DFT results

At the r²SCAN level, CaTiO3 [R-3] (temperature: 600) shows a 4-phonon to total scattering rate ratio for heat-carrying modes (phonon BTE, r2SCAN, 600 K) of 9 % and a MFP below which phonons contribute 50% of κ_lat at 600 K (r²SCAN, BTE) of 16.4 nm.